Simulation summary

crystal, space group, case, method, remark, result
Ac3FeO6, Cmc21, -, r2SCAN+U, -, "unsigned on-site spin magnetic moment (Fe, w/ SOC) 3.75 Bohr magnetons; total spin moment (SOC included) 5.00 μB per formula unit"
ZnScInS3, Cmcm, -, r2SCAN shifted to the HSE06 gap, -, "theoretical absorption onset relative to the band gap 0.58 eV; direct-transition absorption onset at α = 10 × 10⁴ cm⁻¹ 3.25 eV; linear absorption coefficient (direct transitions, 589 nm) 0.00 per μm; ideal solar conversion efficiency of a 0.5 micron thick PV cell without phonon-assisted absorption 8.5 %"
LaFeGe3, I4mm, -, PET-OMAD-S (machine-learned potential), -, lowest zone-center optical phonon frequency (negative if imaginary) 97.20 cm^-1
Ba3Pd2P2, Immm, -, r2SCAN+rVV10, -, cell volume per atom 27.4 A^3/atom
AlMo3N5, P-31m, -, DFT-r2SCAN, -, cell volume per atom 10.2 A^3/atom
Tl4Pu3ZrS8, R-3m, -, DFT-HSE06, -, theoretical band gap 0.00 eV
Ba2CoNpO6, Fm-3m, -, r2SCAN+U, -, electron effective mass 9.60 m_e
AuSn2Sb, R3m, -, r2SCAN+rVV10, -, unscreened plasma frequency 7.14 eV; √⟨v_F²⟩ 10.5 ×10⁵ m/s; ρ0 × λ 10.8 ×10⁻¹⁶ Ω m²; lowest Drude plasma frequency 6.10 eV; Drude plasma energy (maximum over directions) 8.86 eV; ρλ along the most favorable axis 7.09 ×10⁻¹⁶ Ω m²
CsNdNb2O7, P4/mmm, -, r2SCAN shifted to the HSE06 gap, -, refractive index in the long-wavelength limit 2.03; high-frequency relative permittivity 4.13; n at 589 nm 2.08; Δn (long-wavelength limit) 0.049; birefringence (λ = 589 nm) 0.044; Abbe coefficient 30
Au3NbS2Se2, Cmm2, -, DFT-PBEsol, without LO-TO splitting, maximum zone-center phonon frequency (no LO-TO splitting) 369 cm^-1
Ge(Se0.969O0.031)2, I-42d, random solid solution, DFT-HSE06, -, theoretical band gap with SOC 2.37 eV; theoretical direct gap Eg^dir 2.71 eV
BaLaAuTeSe2, Cmcm, -, r2SCAN+rVV10 shifted to the HSE06 gap, -, refractive index in the long-wavelength limit 2.72; high-frequency relative permittivity 7.42; n at 589 nm 3.07; Δn (long-wavelength limit) 0.083; birefringence (λ = 589 nm) 0.150; direct-transition absorption onset at α = 1 × 10⁴ cm⁻¹ 2.21 eV
barium hexachloroplatinate (BaPtCl6), C2/c, -, r2SCAN+rVV10, -, n(Ba 5p) per atom summed over filled states 6.0; occupied Ba 5p band center relative to the valence band maximum -10.99 eV; n(Pt 5d) per atom summed over filled states 8.0; occupied Pt 5d band center relative to the valence band maximum -3.44 eV; n(Cl 3p) per atom summed over filled states 5.4; occupied Cl 3p band center relative to the valence band maximum -1.92 eV
LaPdAl2Ge, I4mm, -, DFT-r2SCAN, -, bulk modulus B 95 GPa
Nb4In2SnB2, P-6m2, -, "a learned potential, on slabs that it relaxed and DFT didn't", -, "area-weighted surface energy of the Wulff shape (MLIP-relaxed slabs, no DFT relaxation) 1.58 J m-2; Wulff area fraction of the main facet family from slabs relaxed with a machine-learning potential but not with DFT 47 %; flatness of the equilibrium crystal shape from slabs relaxed with a machine-learning potential rather than DFT 1.83; elongation of the Wulff construction from slabs optimized with a machine learning interatomic potential but not with DFT 1; Wulff shape sphericity (MLIP-relaxed slabs, no DFT relaxation) 0.83"
wurtzite magnesium sulfide, -, -, DFT-r2SCAN, -, nonlinear optical Miller delta δM 0.031 pm/V
Ca3Cu2O5, Immm, -, PBEsol+U, -, position of the strongest infrared absorption band 509 cm^-1; IR intensity of the most intense mode 1513 km/mol; total IR intensity 6327 km/mol; maximum polar LO phonon wavenumber 682 cm^-1
SnTiVN4, Cmc2_1, -, DFT-HSE06, -, E_f -0.52 eV/atom
Ta4AlC3, P63/mmc, dilute Co solute, DFT-r2SCAN, it replaces Al, enthalpy of solution at saturation 1.54 eV; solute relaxation volume -2.0 Å³ per solute atom; magnetic moment of the solute atom 1.9 Bohr magnetons
K2YNpO6, Fm-3m, -, r2SCAN shifted to the HSE06 gap, -, refractive index in the long-wavelength limit 2.01; high-frequency relative permittivity 4.04; n at 589 nm 2.08; Abbe coefficient 18; direct-transition absorption onset at α = 1 × 10⁴ cm⁻¹ 3.94 eV; theoretical absorption onset relative to the band gap 0.84 eV
La2AgAu3Sn4, P-4m2, -, DFT-r2SCAN, -, imaginary part of the interband dielectric function at 0.5 eV 40; imaginary part of the interband dielectric function at 0.75 eV 26; imaginary part of the interband dielectric function at 1 eV 23; imaginary part of the interband dielectric function at 1.25 eV 25; imaginary part of the interband dielectric function at 1.5 eV 26; imaginary part of the interband dielectric function at 2 eV 21
a-Ge20As46Se34 (at.%), -, -, r2SCAN+rVV10, a learned potential made the glass, mean Born effective charge of arsenic 0.23 e; mean Born effective charge of germanium 2.12 e; mean Born effective charge of selenium -1.55 e
BeSiN2 (010) on InGaSb2 (100) [zincblende (110)], -, -, r2SCAN+rVV10 with HSE06 band edges, -, valence-band offset (BeSiN2 minus InGaSb2) -2.75 eV; conduction-band offset (BeSiN2 minus InGaSb2) 3.64 eV
Cu2ThO4, I4_1/a, -, r2SCAN+U, -, shear modulus of elasticity 63 GPa; elastic modulus (E) 169 GPa
chromium phosphide (CrP), P-6m2, -, DFT-r2SCAN, "metallic, and in good metals electrons carry most of the heat", "bulk modulus divided by modulus of rigidity 1.49; longitudinal speed of sound 8.36 km/s; transverse acoustic velocity 4.98 km/s; average elastic wave velocity vm 5.51 km/s; T_Debye 715 K; κL,min 1.9 W/(m K)"
TiTa3Nb2, Cmmm, -, DFT-r2SCAN, -, unscreened plasma frequency 5.32 eV; √⟨v_F²⟩ 3.78 ×10⁵ m/s; ρ0 × λ 7.37 ×10⁻¹⁶ Ω m²; lowest Drude plasma frequency 4.72 eV; Drude plasma energy (maximum over directions) 6.14 eV; ρλ along the most favorable axis 5.56 ×10⁻¹⁶ Ω m²
zinc silicate (Zn2SiO4), I-42d, "cobalt atom occupying a zinc lattice site (Co_Zn), under the most favorable growth conditions for the defect", r2SCAN with HSE06 band edges, -, energy of defect formation with the Fermi level at the gap centre 0.16 eV
VPt5, Cmmm, -, OFR2, -, magnetic moment 0.00 μ_B/atom
NdRu2Ge2, I4/mmm, -, DFT-r2SCAN, "metallic, and in good metals electrons carry most of the heat", "bulk modulus divided by modulus of rigidity 1.93; longitudinal speed of sound 5.07 km/s; transverse acoustic velocity 2.80 km/s; average elastic wave velocity vm 3.12 km/s; T_Debye 353 K; κL,min 0.86 W/(m K)"
"Sr3SiO (010)/triclinic HfZrO4 (001) [baddeleyite (001)] interface, coincidence cell 2", -, -, r2SCAN+rVV10, -, interfacial work of separation 1.51 J m-2; shortest distance across the interface 1.97 angstrom; interface dipole Δ -1.40 eV
Cu2MnO5, C2/m, -, r2SCAN+U, -, ⟨q_Bader⟩(Cu) 1.27 e; ⟨q_Bader⟩(Mn) 2.04 e; ⟨q_Bader⟩(O) -0.92 e
ordered In0.25Al0.75N, Pm, (010) plane strained biaxially by -2%, DD-RSH-CAM, -, theoretical band gap 4.21 eV